DFT results

At the GGA-PBEsol level, KNaTeBr6 in P312, trigonal ([11-20] axis strained uniaxially by +0.5%) shows an energy relative to the unstrained cell of 0.021 meV/atom and a uniaxial stress, positive in tension of 0.039 GPa.